We ran an optimally tuned hybrid (PBE-based) on In2Zn3Se6 (space group No. 146) and found that its tuned fraction of short-range exact exchange is 36.6 % and its spread of the Wannier function used for tuning is 2.70 Å².
When CaAs2O6 (space group No. 162) is calculated with an optimally tuned hybrid (PBE-based), the tuned fraction of short-range exact exchange is 27.4 % and the spread of the Wannier function used for tuning is 0.85 Å².
We ran an optimally tuned hybrid (PBE-based) on BaBi2O6 (space group P-31m) and found that its tuned fraction of short-range exact exchange is 20.5 % and its spread of the Wannier function used for tuning is 2.94 Å².
When In2CaAs2 (space group No. 166) is calculated with an optimally tuned hybrid (PBE-based), the tuned fraction of short-range exact exchange is 23.1 % and the spread of the Wannier function used for tuning is 4.08 Å².
When ScGaO3 (space group C2/m) is calculated with an optimally tuned hybrid (PBE-based), the tuned fraction of short-range exact exchange is 28.2 % and the spread of the Wannier function used for tuning is 0.95 Å².
When AuHgTeF (space group No. 11) is calculated with an optimally tuned hybrid (PBE-based), the tuned fraction of short-range exact exchange is 27.8 % and the spread of the Wannier function used for tuning is 3.45 Å².
We ran an optimally tuned hybrid (PBE-based) on kesterite-type copper magnesium tin sulfide and found that its tuned fraction of short-range exact exchange is 23.9 % and its spread of the Wannier function used for tuning is 3.98 Å².
We ran an optimally tuned hybrid (PBE-based) on ZnCs2Te2 (space group No. 72) and found that its tuned fraction of short-range exact exchange is 39.6 % and its spread of the Wannier function used for tuning is 3.36 Å².
When monoclinic zirconia (space group No. 14) is calculated with an optimally tuned hybrid (PBE-based), the tuned fraction of short-range exact exchange is 24.4 % and the spread of the Wannier function used for tuning is 1.11 Å².